Task: estimate the r²SCAN+U result for SrGdCoO₄ (space group I4mm, #107).
Answer: ab-plane effective electron mass 0.74 m₀

Task: estimate the r2SCAN result for Li₃MnH₇ (space group Cm, #8).
Answer: me* at 4° from [101̄] 1.1 m₀ and electron effective mass m* along a direction tilted 23° from the reciprocal axis a* 1.5 m₀